DFT results

## CaF2 in Fm-3m, La on Ca's site
HSE results
remark: the host may rearrange around La_Ca(-1)
net spin moment (charge -1): 0 μB